Calculated properties

crystal; space group; functional; remark; result
Ge3K2Ru3; P-6m2, no. 187; r2SCAN+rVV10; the magnetic order is undecided; net magnetic moment 1.37 μB per formula unit
Ir3NiRh2W2; Amm2, no. 38; r2SCAN; -; total magnetic moment 0.00 μB per formula unit
C2CoO6Sr; P-1, no. 2; r2SCAN+U; -; net moment 0.00 μB/formula unit
Mn2Nb Laves phase; -; r2SCAN0; in its own antiferromagnetic order; magnetic moment per formula unit 0.00 μB
Mg3O5Te; P-3m1, no. 164; r2SCAN+rVV10; -; magnetic moment per formula unit 0.00 μB
NiRhF6; R-3; PBEsol; -; total spin moment per formula unit 2.99 μB
Al4CoLa; Pmma, no. 51; PBE; -; magnetic moment per formula unit 0.00 μB
BaO6Rh2Sn; Cmcm, no. 63; HSE06; -; total magnetic moment 0.00 μB/formula unit
FeLaO3; P4/mbm, no. 127; optB88-vdW+U+SOC; another spin order may be lower; magnetic moment per formula unit 5.00 μB
F12Fe3K2Ti; C2/m, no. 12; r2SCAN; another spin order may be lower; net magnetic moment 4.00 μB/formula unit
WTi2VO8; C222; PBEsol; another spin order may be lower; magnetic moment per formula unit 2.45 μB
DyGaZn; P63/mmc, no. 194; r2SCAN; 4f moments left out; total spin moment 0.00 μB per formula unit
AgCa3F20Hf3; P63/m, no. 176; r2SCAN0; -; net moment m per formula unit 0.00 μ_B
F9NiPd2; P321, no. 150; r2SCAN+U; -; total magnetic moment 1.00 μB per formula unit
C2CsMnO6; P-1, no. 2; r2SCAN+U; -; magnetic moment per formula unit 0.00 μB
Ce3Hf2P6Zr; C2/m, no. 12; r2SCAN; -; magnetic moment 2.67 μB per formula unit